{"formula": "orthorhombic TiGe₂ (010)/monoclinic Nb₂O₅ (100) interface, coincidence cell 2", "xc": "r2SCAN+rVV10", "shortest distance across [Å]": 1.93, "interface dipole [eV]": -0.361}
{"formula": "Fm-3m Cu(111) on C2/c LaNbO4(010)", "xc": "r2SCAN+rVV10", "shortest distance across [Å]": 2.07, "interface dipole [eV]": 1.19}
{"formula": "monoclinic Nb₂Se₃ (101̄)/cubic CdS (110) interface", "xc": "r2SCAN+rVV10", "shortest distance across [Å]": 2.91, "interface dipole [eV]": -0.202}
{"formula": "α-Al (110)/orthorhombic BaSiN₂ (010) interface", "xc": "r2SCAN+rVV10", "shortest distance across [Å]": 2.09, "interface dipole [eV]": 4.35}
{"formula": "trigonal Ta₂C (0001)/orthorhombic YBO₃ (100) interface", "xc": "r2SCAN+rVV10", "shortest distance across [Å]": 2.20, "interface dipole [eV]": 2.79}
{"formula": "Pm-3m HfRu(100) on Fm-3m MgO(100)", "xc": "r2SCAN+rVV10", "shortest distance across [Å]": 2.36, "interface dipole [eV]": 1.34}
{"formula": "body-centered tetragonal In (101)/monoclinic Co₂Al₉ (101) interface, coincidence cell 2", "xc": "r2SCAN+rVV10", "shortest distance across [Å]": 2.50, "contact potential [eV]": -0.224}
{"formula": "cubic Ir (111)/hexagonal GaS (0001) interface", "xc": "r2SCAN+rVV10", "shortest distance across [Å]": 2.36, "interface dipole [eV]": 1.15}
{"formula": "Fm-3m CoSi2(111) on P-3c1 Mg4Ta2O9(0001)", "xc": "r2SCAN+rVV10", "shortest distance across [Å]": 2.71, "interface dipole [eV]": 0.77}
{"formula": "P63/mmc Be(10-11) on I41/amd TaBO4(100)", "xc": "r2SCAN+rVV10", "shortest distance across [Å]": 1.51, "interface dipole [eV]": 0.31}
{"formula": "fcc Cu (111)/rock-salt MgO (100) interface", "xc": "r2SCAN+rVV10", "shortest distance across [Å]": 2.41, "interface dipole [eV]": 1.81}
{"formula": "cubic ScPd₃ (110)/rhombohedral BaTiO₃ (112̄0) interface", "xc": "r2SCAN+rVV10", "shortest distance across [Å]": 2.01, "interface dipole [eV]": 0.58}
{"formula": "Fm-3m MgO(100) on I-42d SiO2(001)", "xc": "r2SCAN+rVV10", "shortest distance across [Å]": 1.64, "interface dipole [eV]": -3.58}
{"formula": "hexagonal Zr₅Si₃ (101̄0)/P-AuBr (001) interface", "xc": "r2SCAN+rVV10", "shortest distance across [Å]": 2.35, "interface dipole [eV]": -1.81}
{"formula": "P-6m2 MoP(10-10) on I4mm Pb2ZrTiO6(100) [perovskite (110)]", "xc": "r2SCAN+rVV10", "shortest distance across [Å]": 1.60, "interface dipole [eV]": 1.67}
{"formula": "hexagonal AuSn (101̄1)/cubic YNiBi (110) interface", "xc": "r2SCAN+rVV10", "shortest distance across [Å]": 2.53, "interface dipole [eV]": 0.92}